Within r²SCAN, ZrV2Mn3 in P4/mmm is found to have a volume-normalized absorption cross section of a small nanosphere in water (400–700 nm) of 12 μm²/μm³ and a volume-normalized absorption cross section of a small nanosphere in water (700–1350 nm) of 6.0 μm²/μm³. tetragonal Y4RhZn3 in P4/mmm, #123 was studied in r²SCAN, where its volume-normalized absorption cross section of a small nanosphere in water (400–700 nm) equals 19 μm²/μm³ and its volume-normalized absorption cross section of a small nanosphere in water (700–1350 nm) equals 7.4 μm²/μm³.